Formula & Symmetry & Case & Theory & Remark & Result \\
\hline
AuGeAs & R3m & on the lattice of AuSiAs & HLE16 & - & computed lowest direct band-gap energy E_dir 1.296 eV \\
BaCu10MnSb4S13 & Fmm2 & - & HSE06 & - & maximum local moment m_max 4.26 Bohr magnetons; magnetization 0.10 T \\
Co2VGe(111) & Fm-3m & - & r²SCAN & - & work function φ 4.82 eV \\
La2NiZn3Ge4 & P-4m2 & - & r²SCAN & - & intensity reflection coefficient at 450 nm 50 %; intensity reflection coefficient at 550 nm 58 %; intensity reflection coefficient at 633 nm 60 %; intensity reflection coefficient at 650 nm 61 % \\
Ti4VMn5 & P4/mmm & - & r²SCAN & - & magnetic moment at the V site -1.91 Bohr magnetons \\
CdTiTeO6 & P-31m & - & r²SCAN & - & DOS near EF (about ±0.4 eV) 0.390 states/eV per atom; energy relative to the ordered P312 structure 215.7 meV per atom \\
WV3N4 & Pmm2 & - & MACE-MPA-0 (machine-learned potential) & - & lowest Γ-point phonon frequency excluding acoustic modes (imaginary reported as negative) 134.3 cm^-1 \\
Y2Pd2In3 & C2/m & - & r²SCAN & - & CIE 1976 lightness 78; CIELAB a* -2; color parameter b* 5; colour coordinate C* (CIELAB) 6 \\
PrPd2As2 & I4/mmm & - & r²SCAN & - & superconducting critical temperature Tc at μ* = 0.10 without 4f magnetic moments 1.8 K; superconducting critical temperature Tc at μ* = 0.16 without 4f magnetic moments 0.75 K \\
CsNbB2O6 & Pmn2_1 & - & GW (G₀W₀@r²SCAN) & - & computed Eg 5.81 eV \\
non-crystalline In0.5Sn0.5O1.75 & - & - & r²SCAN+rVV10 & a learned potential made the glass & mean Born effective charge of indium 3.35 e; mean Born effective charge of oxygen -2.12 e; mean Born effective charge of tin 4.08 e \\
NbWS2Se2 & P-3m1 & - & r²SCAN+D3(BJ)+SOC & - & DOS near EF (about ±0.4 eV) 0.368 states/eV per atom \\
AuNbSbTe4 & P3 & - & r²SCAN+rVV10 & - & V/N 29.0 Å³/atom \\
NaPb2PuO6 & R3 & - & r²SCAN & - & V/N 15.2 Å³/atom \\
CuMnGaS3 & Cm & - & r²SCAN & - & formation energy -0.82 eV per atom \\
Cu3GeO5 & P2/m & - & r²SCAN & the magnetic order is undecided & magnetic moment per atom 0.00 μB per atom \\